DFT results

AlIn4P4As [Imm2, #44] by DFT (LDA) => volume of the unit cell 486.6 Å³, number of atoms in the cell 20
MoVO5 [P4/n, #85] by rVV10 => unit cell volume (Z = 2) 186.5 Å³, volume per atom 13.32 Å³
InGaAlAs3 [Cc] by DFT (PBEsol) => unit cell volume (Z = 4) 585.4 Å³
Na2Zr4As3O24P3 [R32, #155] by DFT (r2SCAN) => conventional cell volume (hexagonal axes) 1617 Å³, number of formula units Z 3
VMoO5F [Pm] by r2SCAN+rVV10 => unit cell volume (Z = 1) 95.52 Å³
AlZn2LiO4 [I-42m, #121] by DFT (r2SCAN) => unit cell volume 174.9 Å³, number of atoms in the cell 16, volume per atom 10.93 Å³
Ga2HgPo4 [I-4, #82] by r2SCAN+rVV10 => conventional cell volume 483.7 Å³, number of atoms in the cell 14, volume per atom 34.55 Å³
Ni2Au3Ba [P6/mmm, #191] by vdW-DF-cx => volume of the unit cell 113.9 Å³, number of formula units Z 1
C4H5PO4S [P-1, #2] by r2SCAN+rVV10 => volume of the conventional unit cell (Z = 2) 352.3 Å³, volume per atom 11.74 Å³
NbAg3S4 [P-43m, #215] by DFT (r2SCAN) => unit-cell volume 220.6 Å³, number of atoms in the cell 8
WC-type NbN by HSE12 => unit cell volume (Z = 1) 21.23 Å³, volume per atom 10.62 Å³
ZnNaSb [P4/nmm, #129] by r2SCAN+rVV10 => conventional cell volume (Z = 2) 142.9 Å³
Al3ZrSc12 [P-6m2, #187] by DFT (r2SCAN) => volume of the unit cell 360.8 Å³, number of atoms in the cell 16, volume per atom 22.55 Å³
La3Pt2NiIn3 [P-62m] by DFT (PBEsol) => unit-cell volume 203.7 Å³, number of atoms in the cell 9, volume per atom 22.63 Å³
NbHfLuO6 [Pc, #7] by hybrid DFT (HSE06) => volume of the conventional unit cell (18 atoms) 210.6 Å³
CaPt6B2 [P6/mmm] by PET-OMAD-S (machine-learned potential) => unit cell volume (Z = 1) 144.8 Å³
Pt3Pd2Zn4 [P-3m1] by DFT (r2SCAN) => unit-cell volume 128.2 Å³, number of formula units Z 1
RbNaPb2As2 [P3m1] by DFT (r2SCAN) => cell volume V (6 atoms) 192.2 Å³
TlKO2 [R-3m, #166] by PBEsol+D4 => volume of the unit cell (hexagonal axes) 184.2 Å³, number of formula units Z 3
MoWSe4 [P3m1, #156] by rVV10 => volume of the conventional unit cell 126.4 Å³, number of atoms in the cell 6
AuSbTe [P3m1, #156] by r2SCAN+rVV10 => volume of the unit cell (3 atoms) 75.72 Å³, volume per atom 25.24 Å³
fcc In by PET-MAD-S 1.6 (machine-learned potential) => unit cell volume 104.0 Å³, number of atoms in the cell 4
ZnRh2Ba2 [R-3m, #166] by HSEsol => unit cell volume (hexagonal axes, Z = 3) 486.9 Å³
Pt2Si [Fm-3m] by DFT (PBE) => unit cell volume (Z = 4) 189.1 Å³
Cd3Zn2Mg3S8 [Pm, #6] by DFT (LDA) => unit cell volume 345.9 Å³, number of formula units Z 1
Ag2TeSeS [Cm, #8] by DFT (PBEsol) => cell volume V 485.1 Å³, number of formula units Z 4
InAl2As3 [Imm2] by GFN1-xTB (tight binding) => unit cell volume (12 atoms) 273.8 Å³, volume per atom 22.82 Å³
VNb3CN2 [Immm, #71] by hybrid DFT (HSE06) => volume of the unit cell (Z = 2) 158.4 Å³
TiZr3O8 [Cmmm, #65] by r2SCAN+D3(BJ)-ATM => unit cell volume 292.0 Å³, number of formula units Z 2, volume per atom 12.17 Å³
Ge3Si2 [I41/amd, #141] by DFT (r2SCAN) => unit cell volume 432.6 Å³, number of atoms in the cell 20
α-SnSe [Pnma, #62] by rev-vdW-DF2 => unit-cell volume 218.8 Å³, number of formula units Z 4
Mo2SSe3 [P-3m1, #164] by r2SCAN+D3(BJ) => unit cell volume 237.4 Å³, number of formula units Z 2